At the r²SCAN level, Na2MgSiS4 (I-4) shows a r2SCAN electronic dielectric constant of 3.65.
At the r²SCAN level, β-Mg2P2O7 (C2/m) shows a r2SCAN electronic dielectric constant of 2.63.
According to r²SCAN, Cu₅ScS₄ (P2/m, monoclinic) has a r2SCAN electronic dielectric constant of 10.72.
According to r²SCAN, NaTlB₂S₆ (P1, triclinic) has a r2SCAN electronic dielectric constant of 5.27.
At the r²SCAN level, NaCaY₂F₉ (P6₃, hexagonal) shows a r2SCAN electronic dielectric constant of 2.32.
At the r²SCAN level, BeSiO₃ (C222₁, orthorhombic) shows a r2SCAN electronic dielectric constant of 2.77.
At the r²SCAN level, ordered SrMg₁.₂Hg₀.₈P₂ (C2/m, monoclinic) shows a r2SCAN electronic dielectric constant of 9.07.
According to r²SCAN, TlAgSb₂Te₄ (R-3m, rhombohedral) has a r2SCAN electronic dielectric constant of 31.90.
As measured, BaTiO3 (P4mm) has an electronic permittivity of 5.76 (square of refractive index). At the r²SCAN level, rhombohedral BaTiO₃ shows a r2SCAN electronic dielectric constant of 5.25.
According to r²SCAN, RbCdSb (P6₃/mmc, hexagonal) has a r2SCAN electronic dielectric constant of 10.71.
At the r²SCAN level, LuAlWO₆ (P312, trigonal) shows a r2SCAN electronic dielectric constant of 4.25.
According to r²SCAN, (NH₄)₂S₄ (I-42d, tetragonal) has a r2SCAN electronic dielectric constant of 3.34.
According to r²SCAN, rorisite (CaClF) has a r2SCAN electronic dielectric constant of 2.89.
At the r²SCAN level, Sr₃V₂O₈ (R-3m, rhombohedral) shows a r2SCAN electronic dielectric constant of 3.59.
According to r²SCAN, ZrSe₂S (Pnma, orthorhombic) has a r2SCAN electronic dielectric constant of 8.30.
At the r²SCAN level, K2PtP2 (Cmcm) shows a r2SCAN electronic dielectric constant of 8.24.
At the r²SCAN level, NaBa₂(BO₃)F₂ (P-42₁m, tetragonal) shows a r2SCAN electronic dielectric constant of 2.84.
At the r²SCAN level, Rb₃As₇ (Cm, monoclinic) shows a r2SCAN electronic dielectric constant of 4.82.
According to r²SCAN, Sr₂Sb₂O₇ (Imma, orthorhombic) has a r2SCAN electronic dielectric constant of 3.70.
At the r²SCAN level, double perovskite Ca₂GaTaO₆ shows a r2SCAN electronic dielectric constant of 4.19.
According to r²SCAN, BaReO₃N (P4₁, tetragonal) has a r2SCAN electronic dielectric constant of 3.47.
According to r²SCAN, CsBeI₃ (Immm, orthorhombic) has a r2SCAN electronic dielectric constant of 3.37.
According to r²SCAN, layered perovskite Ca₃Ti₂O₇ has a r2SCAN electronic dielectric constant of 4.88.
At the r²SCAN level, defect chalcopyrite ZnAl₂Se₄ shows a r2SCAN electronic dielectric constant of 5.72.